When V4N3 (I4/mmm) is calculated with PBEsol+DMFT, the Sommerfeld coefficient γ is 16.198 mJ/(mol K²).

When Ca4 La1 S5 (I4/mmm, No. 139) is calculated with r2SCAN meta-GGA, the convex hull distance ΔE_hull is 28 meV atom⁻¹, the crystal binding energy relative to isolated atoms is 5.13 eV atom⁻¹, the density of states at the Fermi level is 0.16 per eV per atom, the bare Sommerfeld coefficient is 3.7 mJ/(mol K²) and the ρ_calc is 3.22 g/cc.

We ran r2SCAN+rVV10 on La2 Se1 Sn1 (I4₁/amd, No. 141) and found that its convex hull distance ΔE_hull is 11 meV atom⁻¹, its crystal binding energy relative to isolated atoms is 5.26 eV atom⁻¹, its density of states at the Fermi level is 0.22 per eV per atom, its bare Sommerfeld coefficient is 2.08 mJ/(mol K²), its ρ_calc is 6.18 g/cc and its formation energy per atom including spin-orbit coupling is -1.612 eV atom⁻¹.

We ran PET-OMAD-S (machine-learned potential) on Lu1 N4 Sc3 (P4/mmm, No. 123) and found that its lowest zone-centre optic mode frequency (negative when imaginary) is 134.2 cm⁻¹, its orientation-averaged linear thermal expansion coefficient α_L(300 K) is 8.376 ppm/K, its linear thermal expansivity normal to the c-axis at 300 K is 8.012 ppm/K, its linear expansion coefficient α_∥c at 300 K is 9.105 ppm/K, its Grüneisen parameter at 300 K is 1.746 and its Cp (300 K) is 156.80 J/(mol K).